Task: estimate the DFT (r2SCAN) result for a (11$\bar{1}$)-oriented surface of CuCaP$_4$O$_{12}$ [C2/c, monoclinic] (O (out of PO) termination above half a plane of P, 3 O, P (out of PO) and O, from the bulk band edges).
Answer: surface electron affinity 7.03 eV

Q: What does DFT (r2SCAN) give for the (10-10) surface of SrGe4O9 [P321] (ending in GeO (out of GeO2) over O (out of GeO2) and O, from the bulk band edges)?
A: The surface electron affinity is 4.26 eV.

Q: What does hybrid DFT (HSE06) give for the (110) surface of CaAlSiO4F [C2/c] (ending in Ca over O, from the bulk band edges)?
A: The surface electron affinity is -1.92 eV.

Task: estimate the DFT (r2SCAN) result for a (10$\bar{1}$0)-oriented surface of rhabdophane-type lanthanum phosphate (2 O termination above LaP, from the bulk band edges).
Answer: surface electron affinity 1.98 eV

Q: What does HISS give for a (100)-oriented surface of Zn$_2$MgS$_2$Te [Imm2, orthorhombic] (film thickness 6.0 Å)?
A: The surface electron affinity is 3.03 eV.

Q: What does DFT (r2SCAN) give for the (011) surface of LaP7 [P21/c] (ending in half a plane of P over 2 P and LaP2, from the bulk band edges)?
A: The surface electron affinity is 4.41 eV.

Q: What does HSEsol give for the (010) surface of RbAgHgSe2 [C2/m] (8.8 Å film)?
A: The surface electron affinity is 2.79 eV.

Task: estimate the r2SCAN+U result for a (010)-oriented surface of RuCoY$_2$O$_6$ [P2$_1$/c, monoclinic] (2 O termination above Y, from the bulk band edges).
Answer: surface electron affinity 4.20 eV

Task: estimate the hybrid DFT (HSE06) result for the (100) surface of Sc2W3O12 [Pbcn] (ending in O over O and WO, from the bulk band edges).
Answer: surface electron affinity 3.68 eV

Task: estimate the DFT (r2SCAN) result for the (100) surface of Cu2ZnGeSe2S2 [Fmm2] (ending in half a plane of Cu2S2 over ZnGeSe2, from the bulk band edges).
Answer: surface electron affinity 4.97 eV

Task: estimate the r2SCAN+rVV10 result for a (100)-oriented surface of spinel CdDy$_2$S$_4$ (half a plane of Cd termination above Dy$_2$S$_4$, from the bulk band edges) (remark: 4f levels left out).
Answer: surface electron affinity 4.62 eV

Q: What does r2SCAN+rVV10 give for a (001)-oriented surface of NbBa$_3$P$_3$O [Pnma, orthorhombic] (Ba$_3$P termination above 2 P, from the bulk band edges)?
A: The surface electron affinity is 1.98 eV.

Task: estimate the hybrid DFT (HSE06) result for a (010)-oriented surface of AgBSe$_2$ [C2/c, monoclinic] (2 Se termination above Ag, from the bulk band edges).
Answer: surface electron affinity 3.69 eV

Q: What does hybrid DFT (HSE06) give for a (0001)-oriented surface of Al$_7$GaO$_{12}$ [R$\bar{3}$, rhombohedral] (GaAl$_3$ termination above 12 O, from the bulk band edges)?
A: The surface electron affinity is 0.09 eV.

Q: What does r2SCAN+rVV10 give for a (010)-oriented surface of Hg$_2$MgTe$_3$ [Cc, monoclinic] (Hg$_2$Te$_2$ termination above MgHgTe$_2$, from the bulk band edges)?
A: The surface electron affinity is 4.76 eV.

Task: estimate the hybrid DFT (HSE06) result for a (11$\bar{1}$)-oriented surface of GaCsTe$_2$ [C2/c, monoclinic] (Cs termination above Te and Cs$_2$Te$_2$, from the bulk band edges).
Answer: surface electron affinity 2.58 eV

Task: estimate the r2SCAN+rVV10 result for a (110)-oriented surface of AlInAg$_2$Te$_4$ [I$\bar{4}$, tetragonal] (Te termination above AgIn, from the bulk band edges).
Answer: surface electron affinity 4.20 eV

Q: What does DFT (r2SCAN) give for a (112)-oriented surface of MgAg$_2$SiS$_4$ [I$\bar{4}$, tetragonal] (S termination above Ag$_2$MgSi, from the bulk band edges)?
A: The surface electron affinity is 4.72 eV.

Task: estimate the DFT (r2SCAN) result for a (001)-oriented surface of lithium sodium carbonate (NaLiCO$_3$) [P1, triclinic] (Na termination above Na and O, from the bulk band edges).
Answer: surface electron affinity -0.57 eV

Q: What does DFT (r2SCAN) give for a (102)-oriented surface of Nb$_3$O$_5$ [Cc, monoclinic] (Nb$_3$O$_5$ termination above Nb$_3$O$_5$, from the bulk band edges)?
A: The surface electron affinity is 4.07 eV.

Q: What does r2SCAN+U give for a (0001)-oriented surface of SnNiTeO$_6$ [P$\bar{3}$1c, trigonal] (3 O termination above NiTe, from the bulk band edges)?
A: The surface electron affinity is 7.89 eV.